DFT results

r2SCAN+rVV10 run on Pt3CuAs8 (platinum copper arsenide) [R-3] finished: volume of the unit cell (hexagonal axes, 36 atoms) = 642.2 Å³
LDA run on GeSi3O8 [Pmmm] finished: volume of the unit cell = 97.32 Å³, number of formula units Z = 1, volume per atom = 8.110 Å³
PBE run on IrO2 [P42/mnm] finished: volume of the unit cell (Z = 2) = 65.75 Å³
PBEsol run on SnGe7C4 [P3m1] finished: volume of the unit cell = 189.9 Å³, number of formula units Z = 1
r²SCAN run on CuGaSeS [I2_12_12_1] finished: volume of the unit cell = 322.2 Å³, number of atoms in the cell = 16, volume per atom = 20.14 Å³
r2SCAN+rVV10 run on PdCu2 intermetallic [I4/mmm] finished: volume of the unit cell (6 atoms) = 75.23 Å³, volume per atom = 12.54 Å³
MACE-MPA-0 (machine-learned potential) run on LaY3Ag2 intermetallic [P4/mmm] finished: volume of the unit cell = 167.0 Å³, number of atoms in the cell = 6, volume per atom = 27.83 Å³
OFR2 run on α-MoSi2 finished: volume of the unit cell (Z = 2) = 79.86 Å³
r2SCAN+rVV10 run on Mn2O3 (manganese oxide) [Fdd2] finished: volume of the unit cell = 390.0 Å³, number of formula units Z = 8
BEEF-vdW run on SnSi4Ge2C [Cm] finished: volume of the unit cell (Z = 2) = 316.0 Å³, volume per atom = 19.75 Å³
r²SCAN run on Sm2O2Te [I4/mmm] finished: volume of the unit cell = 208.6 Å³, number of atoms in the cell = 10, volume per atom = 20.86 Å³
LDA run on MnCu2B4 (manganese copper boride) [Immm] finished: volume of the unit cell = 110.7 Å³, number of atoms in the cell = 14
PBEsol run on HfTaGe (hafnium tantalum germanide) [I4/mmm] finished: volume of the unit cell = 214.5 Å³, number of atoms in the cell = 12
PBEsol run on Ti3Cu4Sn2 intermetallic [P-62m] finished: volume of the unit cell = 140.0 Å³, number of atoms in the cell = 9, volume per atom = 15.56 Å³
r2SCAN+rVV10 run on RuO2 (ruthenium oxide) [P4_2/mnm] finished: volume of the unit cell (6 atoms) = 62.46 Å³, volume per atom = 10.41 Å³
PBE run on EuAl2Si2 [P-3m1] finished: volume of the unit cell (5 atoms) = 106.6 Å³
SevenNet-l3i5 (machine-learned potential) run on HfAu5 [Cmmm] finished: volume of the unit cell (12 atoms) = 221.1 Å³
PET-OMAD-S (machine-learned potential) run on Li2Bi2Se3S [Imm2] finished: volume of the unit cell = 367.7 Å³, number of atoms in the cell = 16
r²SCAN run on NaCl-type CuO finished: volume of the unit cell (Z = 4) = 73.70 Å³, volume per atom = 9.212 Å³
r2SCAN+rVV10 run on GaCl (gallium chloride) [C2/m] finished: volume of the unit cell = 212.6 Å³, number of formula units Z = 4
r²SCAN run on Ba2YCu4O8 (barium yttrium copper oxide) [Cmmm] finished: volume of the unit cell (30 atoms) = 402.9 Å³, volume per atom = 13.43 Å³
LDA run on Li6BiAs [P4/mmm] finished: volume of the unit cell (8 atoms) = 125.6 Å³
MACE-MPA-0 (machine-learned potential) run on Ag4Hg2Si2SeSTe6 [P1] finished: volume of the unit cell = 493.0 Å³, number of formula units Z = 1, volume per atom = 30.81 Å³
r2SCAN+rVV10+SOC run on Hf4MnRh3 intermetallic [P4/mmm] finished: volume of the unit cell = 132.7 Å³, number of atoms in the cell = 8